Task: estimate the DFT (PBEsol) result for GaAl2Sb3 (P3m1).
Answer: density 4.652 g/cm3, mean NN distance 2.659 Å, length of lattice vector a 4.350 Å, c 10.65 Å and average Sb-site bond length (4 nearest neighbors) 2.663 Å